First-principles data

In2NP (P3m1), at 1.5 GPa by PBEsol => lowest zone-center optical phonon frequency (negative if imaginary) 29.14 cm^-1
wurtzite ZnS (P63mc), +2.25% shear strain between [0001] and [11-20] by PBEsol => lowest zone-center optical phonon frequency (negative if imaginary) 69.07 cm^-1, κl,avg (300 K) 39.65 W/mK, basal-plane (⊥ c) lattice thermal conductivity at T = 300 K 39.07 W/mK, lattice thermal conductivity κL along c at 300 K 40.82 W/mK, average κL at 300 K (isotopically pure) 44.91 W/mK; vs experiment: unstrained ZnS (phase not stated): thermal conductivity = 0.27 W/(cm K) (300 K, pulse method), thermal conductivity = 26.5 W/(m K) (273 K); unstrained ZnS (wurtzite, P63mc): thermal conductivity = 27 W/(m K) (in the basal plane)
PbV2O6 (P-31m) by r²SCAN => lowest zone-center optical phonon frequency (negative if imaginary) -314.9 cm^-1
AlTlBi2 (I-42d, #122) by HSE06 => lowest zone-center optical phonon frequency (negative if imaginary) 19.11 cm^-1
Zn6TiO8 (Fm-3m, #225), +1.5% uniaxial strain along [111], other dimensions held by r²SCAN => lowest zone-center optical phonon frequency (negative if imaginary) 52.80 cm^-1, mean electronic dielectric constant ε∞ 4.729, polarization-averaged long-wavelength refractive index 2.175, linear birefringence (e-ray index minus o-ray index) 0.012
Sn3N4 (Pnma, #62) by PBEsol => lowest zone-center optical phonon frequency (negative if imaginary) -76.99 cm^-1
Hf5W (P4/mmm, #123) by PBEsol => lowest zone-center optical phonon frequency (negative if imaginary) 54.06 cm^-1
TiRu3 (P6_3/mmc, #194) by r²SCAN => lowest zone-center optical phonon frequency (negative if imaginary) 88.14 cm^-1
CaRhSi5 (P4/mmm) by SevenNet-l3i5 (machine-learned potential) => lowest zone-center optical phonon frequency (negative if imaginary) -162.8 cm^-1
Al3PAs2 (P3m1, #156) by SevenNet-l3i5 (machine-learned potential) => lowest zone-center optical phonon frequency (negative if imaginary) 44.34 cm^-1
ordered Y2Hf0.5Zr0.5N3 (C2/m, #12), -2.4% biaxial strain in the (001) plane by PBEsol => lowest zone-center optical phonon frequency (negative if imaginary) 134.2 cm^-1
CoCu2Sn2 (P-6m2, #187) by r²SCAN => lowest zone-center optical phonon frequency (negative if imaginary) 105.7 cm^-1
α-Ta2C by HSE06 => lowest zone-center optical phonon frequency (negative if imaginary) 135.9 cm^-1
ZrTiAg (I4mm, #107) by HSE06 => lowest zone-center optical phonon frequency (negative if imaginary) 122.9 cm^-1
ordered CdS0.25Se0.75 (Pmn2_1, #31), at 1.5 GPa by PBEsol => lowest zone-center optical phonon frequency (negative if imaginary) 30.25 cm^-1
RhAs (P6_3/mmc, #194), on the lattice of RhSb by PBEsol => lowest zone-center optical phonon frequency (negative if imaginary) -80.33 cm^-1
In3NAs2 (P3m1, #156) by PET-MAD-S 1.6 (machine-learned potential) => lowest zone-center optical phonon frequency (negative if imaginary) 36.59 cm^-1
Mg3Rh2CuIn3 (P-62m, #189) by PBEsol => lowest zone-center optical phonon frequency (negative if imaginary) 94.28 cm^-1, ab-plane electron-phonon resistivity at 300 K 15.92 micro-ohm cm, phonon contribution to the c-axis resistivity at 300 K 25.22 micro-ohm cm, electron-phonon interaction constant lambda 0.304, electron mean free path at 300 K 9.714 nm
CsRb2Br3 (P-3m1, #164), on the lattice of CsRb2Cl3 by N12 => lowest zone-center optical phonon frequency (negative if imaginary) 48.45 cm^-1
SnWO5 (Amm2, #38), on the lattice of IrWO5 by PBEsol => lowest zone-center optical phonon frequency (negative if imaginary) -137.8 cm^-1
C4H5N3O2 (P1, #1), at 4.5 GPa by r2SCAN+D3(BJ) => lowest zone-center optical phonon frequency (negative if imaginary) 115.6 cm^-1
double perovskite NaLa2TaO6, +3% uniaxial strain along [100] by r²SCAN => lowest zone-center optical phonon frequency (negative if imaginary) 57.15 cm^-1, mean electronic dielectric constant ε∞ 4.200, polarization-averaged long-wavelength refractive index 2.050
GaAl2BP4 (R3m, #160), +1.2% biaxial strain in the (0001) plane by PBEsol => lowest zone-center optical phonon frequency (negative if imaginary) 74.38 cm^-1
V3Pt5 (Amm2) by PET-OMat-S (machine-learned potential) => lowest zone-center optical phonon frequency (negative if imaginary) 71.93 cm^-1